DFT results

| formula | symmetry | method | remark | result |
|---|---|---|---|---|
| AlAsO4 | #82 | DFT (r2SCAN) | - | volume of the conventional unit cell (Z = 2) 196.4 Å³ |
| CaWO4 | #88 | optB86b-vdW | - | volume of the conventional unit cell (Z = 4) 311.8 Å³ |
| Fr2NaInBi2 | #72 | r²SCAN+rVV10 | - | volume of the conventional unit cell (Z = 4) 998.6 Å³; volume per atom 41.61 Å³ |
| ZrMoN | #129 | DFT (PBEsol) | - | volume of the conventional unit cell (6 atoms) 79.05 Å³ |
| Na2Fe2O5 | #129 | DFT (r2SCAN) | - | volume of the conventional unit cell (Z = 2) 223.0 Å³; volume per atom 12.39 Å³ |
| InGa5P6 | #157 | DFT (PBEsol) | - | volume of the conventional unit cell 250.8 Å³; number of atoms in the cell 12 |
| CaEr6Rh2Po2 | #44 | DFT (r2SCAN) | - | volume of the conventional unit cell (22 atoms) 602.6 Å³ |
| perovskite YTiO3 | Pnma | HSE06+D3 | - | volume of the conventional unit cell 223.8 Å³; number of atoms in the cell 20; volume per atom 11.19 Å³ |
| SrCaHf2O6 | #121 | DFT (PBEsol) | - | volume of the conventional unit cell 261.1 Å³; number of formula units Z 2 |
| La3Li3Bi2Sb2 | #82 | DFT (r2SCAN) | - | volume of the conventional unit cell (Z = 4) 1049 Å³ |
| Cu3C | #182 | MACE-MPA-0 (machine-learned potential) | - | volume of the conventional unit cell (8 atoms) 89.34 Å³ |
| GaBNP | #156 | vdW-DF-C09 | - | volume of the conventional unit cell 52.06 Å³; number of formula units Z 1 |
| Rh3Ni | #187 | DFT (PBEsol) | not the ground state; doubtful | volume of the conventional unit cell 51.52 Å³; number of formula units Z 1 |
| HgTe | Pmmn | DFT (PBEsol) | - | volume of the conventional unit cell (Z = 6) 448.3 Å³ |
| Sn2HgSe3 | #164 | DFT (PBE) | - | volume of the conventional unit cell (12 atoms) 315.5 Å³; volume per atom 26.29 Å³ |
| CsTeSe3 | #14 | r²SCAN+rVV10 | - | volume of the conventional unit cell (20 atoms) 671.6 Å³; volume per atom 33.58 Å³ |
| YMn2Ga4 | #139 | DFT (PBEsol) | - | volume of the conventional unit cell (Z = 2) 214.1 Å³ |
| In2Ga3P3As2 | R3m | DFT (r2SCAN) | - | volume of the conventional unit cell (hexagonal axes) 702.9 Å³; number of formula units Z 3; volume per atom 23.43 Å³ |
| CdSc2SeTe3 | #1 | vdW-DF2 | - | volume of the conventional unit cell (7 atoms) 268.5 Å³ |
| Cu | - | DFT (PBEsol) | - | volume of the conventional unit cell 45.36 Å³; number of atoms in the cell 4; volume per atom 11.34 Å³ |
| HfZn | #221 | DFT (r2SCAN) | - | volume of the conventional unit cell (Z = 1) 35.26 Å³; volume per atom 17.63 Å³ |
| CsLiZrF6 | P312 | DFT (PBEsol) | - | volume of the conventional unit cell (Z = 1) 166.9 Å³ |
| NaInTe2 | #140 | DFT (r2SCAN) | - | volume of the conventional unit cell 509.3 Å³; number of atoms in the cell 16 |
| Pd3Al | #140 | EAM (force field) | doubtful | volume of the conventional unit cell 242.5 Å³; number of atoms in the cell 16 |